Simulation summary

Compound & Space group & System & Theory & Surface ionization energy [eV] \\
\hline
CdAl4As4S (11-20) surface & R3m, No. 160 & - & r2SCAN meta-GGA & 5.68 \\
MgGa2SnN4 & Pmn21 & (110) surface & r2SCAN meta-GGA & 5.42 \\
Ba12Cl5F19 (10-10) surface & P-62m, No. 189 & terminated by F over Ba, from the bulk band edges & HSE06 hybrid DFT & 7.13 \\
YSnF7 (100) surface & P21, No. 4 & terminated by F over F and F, from the bulk band edges & r2SCAN meta-GGA & 10.84 \\
beta-vanadium(V) oxide (001) surface & P21/m, No. 11 & terminated by a half layer of O over O, from the bulk band edges & HSE06 hybrid DFT & 9.72 \\
Tl2HgSe2 (010) surface & Pbam, No. 55 & 22.8 Å film & r2SCAN meta-GGA & 5.27 \\